{"formula": "Li2Mn3O7", "sg": "P-1", "xc": "r²SCAN+U", "remark": "the magnetic order is undecided", "magnetic moment [μB per atom]": 0.75}